DFT results

Crystal  Symmetry  Method  Result
NaPdPaTe3  Cmcm, no. 63  r2SCAN+rVV10 shifted to the HSE06 gap  refractive index at 589 nm (along a) 3.81; refractive index at 589 nm (along b) 3.07; refractive index at 589 nm (along c) 3.22
Cu2CdSnTe4  I-42m, no. 121  r2SCAN+rVV10 shifted to the HSE06 gap  refractive index at 589 nm (across c) 2.91; refractive index at 589 nm (along c) 2.96
SrCuScSe2S  Cmcm  r2SCAN shifted to the HSE06 gap  refractive index at 589 nm (along a) 3.07; refractive index at 589 nm (along b) 2.86; refractive index at 589 nm (along c) 2.97
CuMgSi2O6  C2/c, no. 15  r2SCAN shifted to the HSE06 gap  refractive index at 589 nm (at 36° from a) 1.67; refractive index at 589 nm (along b) 1.69; refractive index at 589 nm (at 51° from c) 1.74
CsDyMgTe3  Cmcm, no. 63  r2SCAN+rVV10 shifted to the HSE06 gap  refractive index at 589 nm (along a) 2.76; refractive index at 589 nm (along b) 2.51; refractive index at 589 nm (along c) 2.68
BiGa2Te4  I4/m, no. 87  r2SCAN+rVV10 shifted to the HSE06 gap  refractive index at 589 nm (across c) 4.06; refractive index at 589 nm (along c) 3.56
Na6CdSi2  C2/m, no. 12  r2SCAN shifted to the HSE06 gap  refractive index at 589 nm (at 34° from c) 3.03; refractive index at 589 nm (at 24° from a) 2.71; refractive index at 589 nm (along b) 2.93
KCuAlF6  Pnma, no. 62  r2SCAN shifted to the HSE06 gap  refractive index at 589 nm (along a) 1.44; refractive index at 589 nm (along b) 1.40; refractive index at 589 nm (along c) 1.41